Calculated properties

V2O3F4 in Ima2 was studied in r²SCAN+U, where its cell volume V (36 atoms) equals 488.5 Å³.
CdZnGe2As4 in I-4 was studied in HSE06 hybrid DFT, where its cell volume V equals 384.5 Å³, its number of formula units Z equals 2 and its volume per atom equals 24.03 Å³.
Within MACE-MPA-0 (machine-learned potential), trigonal Si2GeSn in P3m1 is found to have a cell volume V (4 atoms) of 98.85 Å³.
tetragonal NaHF2 in I-42d was studied in DFT (PBE), where its cell volume V equals 541.1 Å³ and its number of formula units Z equals 8.
Within SevenNet-0 (machine-learned potential), Sr2MgGa2As4 in C2/m is found to have a cell volume V (Z = 2) of 443.1 Å³ and a volume per atom of 24.62 Å³.
monoclinic LaLuSi2O7 in C2 was studied in PET-OMAD-S+D3(BJ) (machine-learned potential), where its cell volume V (Z = 2) equals 297.1 Å³.
rhombohedral GeSb2Te4 in R-3m was studied in r2SCAN meta-GGA, where its cell volume V (hexagonal axes) equals 627.5 Å³ and its number of atoms in the cell equals 21.
monoclinic BaYLiTe3 in P2_1/m was studied in HSE06 hybrid DFT, where its cell volume V (12 atoms) equals 404.8 Å³ and its volume per atom equals 33.73 Å³.
Within TM, tetragonal CaPb4S5 in I4/m is found to have a cell volume V (Z = 2) of 512.0 Å³.
Within PET-OMAD-S (machine-learned potential), rhombohedral In2Ga2Sb3P in R3m is found to have a cell volume V (hexagonal axes, 24 atoms) of 698.8 Å³.
Within DFT-LDA, trigonal GaAl3As4 in P-3m1 is found to have a cell volume V (8 atoms) of 144.9 Å³.
Sc2AlN3 in I-4m2 was studied in DFT (PBEsol), where its cell volume V equals 155.1 Å³ and its number of formula units Z equals 2.
hexagonal TaFe3B2 in P6/mmm was studied in r2SCAN meta-GGA, where its cell volume V (Z = 1) equals 61.26 Å³.
tetragonal PbSnSeTe in P4/mmm was studied in DFT (PBE), where its cell volume V equals 128.8 Å³ and its number of atoms in the cell equals 4.
Within HSE06 hybrid DFT, monoclinic Rb2BaCd2O4 in C2/m is found to have a cell volume V of 384.5 Å³ and a number of formula units Z of 2.
BaSrW2O8 in I-4 was studied in DFT-LDA, where its cell volume V equals 356.7 Å³, its number of formula units Z equals 2 and its volume per atom equals 14.86 Å³.